First-principles data

* K3LiZn2F9 (P-3m1, trigonal): r2SCAN zz component of the Li electric-field-gradient tensor in its principal axis system -0.03 ×10²¹ V/m², zz component of the Zn electric-field-gradient tensor in its principal axis system 0.64 ×10²¹ V/m², Zn-site field-gradient asymmetry parameter 0.00, magnitude of the Zn quadrupole coupling constant 1.90 MHz, position of the highest-frequency peak in the zinc NQR spectrum 0.570 MHz
* Y2Co3Ga4 (Fmmm, orthorhombic): r2SCAN zz component of the Y electric-field-gradient tensor in its principal axis system -5.50 ×10²¹ V/m², Y-site field-gradient asymmetry parameter 0.02, zz component of the Ga electric-field-gradient tensor in its principal axis system -6.90 ×10²¹ V/m², Ga-site field-gradient asymmetry parameter 0.33, magnitude of the Ga quadrupole coupling constant 28.5 MHz, position of the highest-frequency peak in the gallium NQR spectrum 14.5 MHz
* La2Pd2GeSb (P-6m2, hexagonal): r2SCAN zz component of the La electric-field-gradient tensor in its principal axis system -2.38 ×10²¹ V/m², La-site field-gradient asymmetry parameter 0.00, magnitude of the La quadrupole coupling constant 11.9 MHz, position of the highest-frequency peak in the lanthanum NQR spectrum 2.54 MHz, zz component of the Ge electric-field-gradient tensor in its principal axis system -3.72 ×10²¹ V/m², Ge-site field-gradient asymmetry parameter 0.00
* Y2ZnAl2 (P4/mbm, tetragonal): r2SCAN zz component of the Y electric-field-gradient tensor in its principal axis system -6.39 ×10²¹ V/m², Y-site field-gradient asymmetry parameter 0.34, zz component of the Zn electric-field-gradient tensor in its principal axis system -0.59 ×10²¹ V/m², Zn-site field-gradient asymmetry parameter 0.00, magnitude of the Zn quadrupole coupling constant 1.74 MHz, position of the highest-frequency peak in the zinc NQR spectrum 0.522 MHz
* Mg3AsN (R-3c, rhombohedral): r2SCAN zz component of the Mg electric-field-gradient tensor in its principal axis system -4.49 ×10²¹ V/m², Mg-site field-gradient asymmetry parameter 0.06, magnitude of the Mg quadrupole coupling constant 21.6 MHz, position of the highest-frequency peak in the magnesium NQR spectrum 6.48 MHz, zz component of the As electric-field-gradient tensor in its principal axis system 0.37 ×10²¹ V/m², As-site field-gradient asymmetry parameter 0.00
* InSn3Bi (Pnma, orthorhombic): r2SCAN+rVV10 zz component of the In electric-field-gradient tensor in its principal axis system 6.47 ×10²¹ V/m², In-site field-gradient asymmetry parameter 0.58, magnitude of the In quadrupole coupling constant 121 MHz, position of the highest-frequency peak in the indium NQR spectrum 19.6 MHz, zz component of the Bi electric-field-gradient tensor in its principal axis system -26.8 ×10²¹ V/m², Bi-site field-gradient asymmetry parameter 0.43
* SrMg2Si2 (I4/mmm): r2SCAN zz component of the Sr electric-field-gradient tensor in its principal axis system 2.44 ×10²¹ V/m², Sr-site field-gradient asymmetry parameter 0.00, magnitude of the Sr quadrupole coupling constant 18.0 MHz, position of the highest-frequency peak in the strontium NQR spectrum 3.00 MHz, zz component of the Mg electric-field-gradient tensor in its principal axis system -0.35 ×10²¹ V/m², Mg-site field-gradient asymmetry parameter 0.00
* Cu5In (C2/m, monoclinic): r2SCAN zz component of the In electric-field-gradient tensor in its principal axis system 2.35 ×10²¹ V/m², In-site field-gradient asymmetry parameter 0.30, magnitude of the In quadrupole coupling constant 43.9 MHz, position of the highest-frequency peak in the indium NQR spectrum 7.26 MHz